Calculations on WOBr3 (space group No. 5) with r²SCANh yield a computed VBM–CBM gap of 1.30 eV.
Calculations on SrGa2I4 (space group No. 65) with r²SCAN+rVV10 yield a cell volume per atom of 39.3 Å³/atom.
Calculations on Na2MgCl4 (space group No. 55) with r²SCAN+rVV10 yield a density of 2.32 g/cm3, an energy above the lowest-energy combination of other phases of 5 meV atom⁻¹ and a cohesive energy of 3.51 eV/atom.
With r²SCAN+rVV10, we obtain for La2SnS5 (space group No. 55) a density of 5.14 g/cm3, an energy above the lowest-energy combination of other phases of -30 meV atom⁻¹ and a cohesive energy of 5.24 eV/atom.
With r²SCAN+rVV10, we obtain for RuSe2O6 (space group No. 44) a formation energy of -0.87 eV/atom.
In experiments on LaMnNi4 (P6/mmm), the formation enthalpy is -133.9 kJ/mol, or -0.2313 eV/atom (298 K). With r2SCAN meta-GGA, we obtain for LaMnNi4 (space group No. 66) a formation energy of -0.25 eV/atom.
Calculations on LiCdO (space group No. 164) with HSE06 hybrid DFT yield a magnetization M of 0.00 μB per atom.
With HSE06 hybrid DFT, we obtain for ThHfN2Te (space group No. 107) a computed lowest direct bandgap of 2.31 eV, a density of 9.65 g/cm3 and an energy above the lowest-energy combination of other phases of 94 meV atom⁻¹.
Calculations on ZrS (space group No. 187) (at the lattice parameters of TiS) with DFT-LDA yield a lowest zone-center optical phonon frequency (negative if imaginary) of 442.6 cm⁻¹.
With DFT (PBEsol), we obtain for BaIr (space group No. 194) a cell volume per atom of 29.1 Å³/atom.
Calculations on Co2UO6 (space group P-31m) with r2SCAN meta-GGA yield a Debye-averaged speed of sound of 3.77 km s⁻¹, a maximum sound velocity over all directions of 7.10 km s⁻¹, a lowest elastic wave velocity along any direction of 3.02 km s⁻¹, a polycrystalline specific acoustic impedance ρv_L of 54.4 MRayl and a Cahill minimum thermal conductivity κ_min at 300 K of 1.28 W/m-K.
With r²SCAN+rVV10, we obtain for CsYO2 (space group P63/mmc) a cell volume per atom of 18.2 Å³/atom.